crystal & symmetry & theory & result \\
\hline
Fr$_{3}$Ca$_{2}$I$_{7}$ & I4/mmm & r²SCAN+rVV10 & average volume per atom 49 Å³/atom \\
Cs5SbS4F2 & Amm2 & r²SCAN & r2SCAN-calculated gap in the absence of spin-orbit effects 2.62 eV \\